formula, symmetry, theory, result
cupromolybdite (Cu3Mo2O9), -, r2SCAN, cell volume V (56 atoms) 776.2 Å³
orthorhombic LiCu3, Pmm2, AM05, cell volume V (Z = 1) 46.23 Å³
β-MoTe2, -, r²SCAN+D3(BJ), cell volume V 308.7 Å³; number of atoms in the cell 12
tetragonal ordered Mg0.5Cd0.5GeP2, I-4, r²SCAN+rVV10, cell volume V 352.2 Å³; number of atoms in the cell 16